{"compound": "monoclinic Mg5VO6", "space_group": "#12", "method": "MACE-MPA-0 (machine-learned potential)", "conventional cell volume (Z = 2) [Å³]": 239.3}
{"compound": "orthorhombic CuHgSeCl", "space_group": "#55", "method": "r2SCAN+rVV10", "conventional cell volume [Å³]": 373.9, "number of atoms in the cell": 16}
{"compound": "trigonal Cs4Au6S5", "space_group": "#157", "method": "DFT (PBEsol)", "conventional cell volume [Å³]": 486.2, "number of atoms in the cell": 15}
{"compound": "orthorhombic K3In2Te4", "space_group": "#58", "method": "r2SCANh", "conventional cell volume (18 atoms) [Å³]": 703.6}
{"compound": "hexagonal HfIrGe", "space_group": "#187", "method": "rSCAN", "conventional cell volume (Z = 1) [Å³]": 49.34}
{"compound": "orthorhombic Zr3SiC", "space_group": "#63", "method": "r2SCAN meta-GGA", "conventional cell volume (20 atoms) [Å³]": 345.2}
{"compound": "triclinic MgFeV(P2O7)2", "space_group": "#1", "method": "r2SCAN+U", "conventional cell volume (Z = 1) [Å³]": 260.6}
{"compound": "triclinic Bi8ReAs7S24", "space_group": "#1", "method": "r2SCAN+rVV10", "conventional cell volume (Z = 1) [Å³]": 943.6}
{"compound": "orthorhombic SrAu2SnSe4", "space_group": "#23", "method": "PET-MAD-S 1.6 (machine-learned potential)", "conventional cell volume (Z = 2) [Å³]": 446.2}
{"compound": "MnCo2Pd", "space_group": "P4mm", "method": "r2SCAN+rVV10", "conventional cell volume [Å³]": 50.64, "number of formula units Z": 1, "volume per atom [Å³]": 12.66}
{"compound": "tetragonal SiC3", "space_group": "#115", "method": "DFT-LDA", "conventional cell volume [Å³]": 30.99, "number of atoms in the cell": 4, "volume per atom [Å³]": 7.748}
{"compound": "trigonal Ti2SiO6", "space_group": "#162", "method": "MACE-MPA-0 (machine-learned potential)", "conventional cell volume [Å³]": 85.38, "number of formula units Z": 1}
{"compound": "orthorhombic La4O4Se2S", "space_group": "#38", "method": "r2SCAN meta-GGA", "conventional cell volume [Å³]": 455.6, "number of atoms in the cell": 22}
{"compound": "Cs2SnI6 double perovskite", "method": "PBEsol+D3", "conventional cell volume (Z = 4) [Å³]": 1471}
{"compound": "Ca2PdPt", "space_group": "Fm-3m", "method": "DFT (PBE)", "conventional cell volume [Å³]": 345.6, "number of formula units Z": 4}
{"compound": "orthorhombic Cs3MnO4", "space_group": "#44", "method": "r2SCAN+U", "conventional cell volume (Z = 2) [Å³]": 375.2}
{"compound": "FeB-type YNi", "space_group": "Pnma", "method": "SevenNet-0 (machine-learned potential)", "conventional cell volume (Z = 4) [Å³]": 161.9}
{"compound": "Sm4MgRh", "space_group": "F-43m", "method": "r2SCAN meta-GGA", "conventional cell volume [Å³]": 2713, "number of atoms in the cell": 96}
{"compound": "hexagonal Tl3MnO4", "space_group": "#173", "method": "r2SCAN+U+rVV10", "conventional cell volume [Å³]": 306.4, "number of formula units Z": 2}
{"compound": "monoclinic Fe4Pt3Cu2", "space_group": "#12", "method": "DFT (PBEsol)", "conventional cell volume [Å³]": 229.8, "number of formula units Z": 2}
{"compound": "zincblende ZnS", "method": "DFT (PBE)", "conventional cell volume [Å³]": 161.1, "number of formula units Z": 4, "volume per atom [Å³]": 20.13}
{"compound": "CsCl-type DyZn", "method": "r2SCAN meta-GGA", "conventional cell volume (2 atoms) [Å³]": 44.50}
{"compound": "Pd2Si", "space_group": "P-62m", "method": "HSE06 hybrid DFT", "conventional cell volume (Z = 3) [Å³]": 125.8}
{"compound": "monoclinic AlInN2", "space_group": "#8", "method": "DFT (PBE)", "conventional cell volume (24 atoms) [Å³]": 313.0}
{"compound": "tetragonal PrH2F", "space_group": "#139", "method": "r2SCAN meta-GGA", "conventional cell volume (Z = 2) [Å³]": 86.96}
{"compound": "orthorhombic Zr2CrSi6", "space_group": "#21", "method": "DFT (PBE)", "conventional cell volume [Å³]": 272.8, "number of atoms in the cell": 18}
{"compound": "rhombohedral Fe3Al3Si", "space_group": "#166", "method": "r2SCAN meta-GGA", "conventional cell volume (hexagonal axes) [Å³]": 260.7, "number of atoms in the cell": 21, "volume per atom [Å³]": 12.41}
{"compound": "orthorhombic Ca2Mg2AsSe2Cl", "space_group": "#44", "method": "vdW-DF3-opt1", "conventional cell volume [Å³]": 368.4, "number of formula units Z": 2, "volume per atom [Å³]": 23.02}
{"compound": "hexagonal Cu4In", "space_group": "#187", "method": "PET-OMat-S (machine-learned potential)", "conventional cell volume [Å³]": 143.9, "number of formula units Z": 2, "volume per atom [Å³]": 14.39}
{"compound": "Rb3Mo2Cl9", "space_group": "R3m", "method": "r2SCAN+U+rVV10", "conventional cell volume (hexagonal axes, 42 atoms) [Å³]": 1140}
{"compound": "rhombohedral CsNi3Ge2Si2", "space_group": "#166", "method": "DFT (PBEsol)", "conventional cell volume (hexagonal axes, 48 atoms) [Å³]": 908.2, "volume per atom [Å³]": 18.92}
{"compound": "cubic GdPd3", "space_group": "#221", "method": "vdW-DF-cx", "conventional cell volume [Å³]": 68.04, "number of atoms in the cell": 4, "volume per atom [Å³]": 17.01}